Calculated properties

Calculations on ordered CdS0.5Se0.5 (space group P4/mmm, tetragonal) with DFT (LDA) yield a unit cell volume (4 atoms) of 81.92 Å³ and a volume per atom of 20.48 Å³.

Calculations on NiRh2F9 (space group P321, trigonal) with DFT-r2SCAN yield a unit cell volume (12 atoms) of 149.4 Å³ and a volume per atom of 12.45 Å³.

With DFT-r2SCAN, we obtain for Ac2MgAg (space group Fm-3m, cubic) a volume of the conventional unit cell of 530.9 Å³ and a number of atoms in the cell of 16.

Calculations on C7H5NO5 (space group P-1, triclinic) with PET-OMat-S+D3(BJ) (machine-learned potential) yield a cell volume V of 353.2 Å³ and a number of formula units Z of 2.

Calculations on Ga2PAs (space group P3m1, trigonal) with PET-OMAD-S+D3(BJ) (machine-learned potential) yield a cell volume of 82.91 Å³, a number of formula units Z of 1 and a volume per atom of 20.73 Å³.

Calculations on Sc2Co4BCSi2 (space group Amm2, orthorhombic) with BEEF-vdW yield a unit cell volume (20 atoms) of 230.7 Å³ and a volume per atom of 11.54 Å³.

With r2SCAN+rVV10, we obtain for Zn3MoN4 (space group Pmn21, orthorhombic) a unit cell volume (16 atoms) of 192.3 Å³.

With DFT-PBE, we obtain for SiGe (space group Pm, monoclinic) a unit cell volume of 353.0 Å³ and a number of formula units Z of 8.

With DFT-PBEsol, we obtain for ordered Rb0.5K0.5HCl2 (space group I422, tetragonal) a cell volume (16 atoms) of 391.4 Å³ and a volume per atom of 24.46 Å³.

Calculations on ordered Co2AlSi1.5Ge0.5 (space group Cm, monoclinic) with DFT-PBEsol yield a unit cell volume (20 atoms) of 246.2 Å³.

With DFT-r2SCAN, we obtain for Cd2HgS3 (space group Imm2, orthorhombic) a cell volume (Z = 2) of 307.2 Å³ and a volume per atom of 25.60 Å³.

Calculations on L12 YIn3 with vdW-DF-cx yield a unit cell volume (4 atoms) of 96.63 Å³.